PdIrCa₂N₂ (Pmmm) by DFT-PBEsol => unit cell volume 97.64 Å³, number of atoms in the cell 6, volume per atom 16.27 Å³
NiTi₂ (I4/mcm) by MEAM (force field) => unit cell volume 181.3 Å³, number of formula units Z 4
In3Ga3Se4Te2 (Cm) by r2SCAN+D3(BJ) => unit cell volume (Z = 2) 697.9 Å³, volume per atom 29.08 Å³
Sn₂AuAg₅ (Amm2) by DFT-PBEsol => unit cell volume 298.3 Å³, number of formula units Z 2, volume per atom 18.64 Å³
Au₃Ir₃La₈N (R-3m) by DFT-r2SCAN => unit cell volume (hexagonal axes) 1297 Å³, number of atoms in the cell 45
Al₃Ag₄ (C2/m) by DFT-r2SCAN => unit cell volume 230.2 Å³, number of atoms in the cell 14, volume per atom 16.44 Å³
ZnRh₂Y (Fm-3m) by DFT-r2SCAN => unit cell volume 262.9 Å³, number of atoms in the cell 16, volume per atom 16.43 Å³
Zn₅Ag (Cmmm) by PET-OMAD-S (machine-learned potential) => unit cell volume (12 atoms) 172.6 Å³
Ni₃W (Pm-3n) by DFT-PBEsol => unit cell volume (Z = 2) 93.51 Å³
PtB2S4 (I4/m) by DFT-r2SCAN => unit cell volume 232.5 Å³, number of formula units Z 2
AlGa₂PAs₂ (Pm) by MACE-MPA-0 (machine-learned potential) => unit cell volume (12 atoms) 271.2 Å³
ZnTe (zinc telluride) (P6₄22) by PET-MAD-S 1.6 (machine-learned potential) => unit cell volume 155.7 Å³, number of formula units Z 3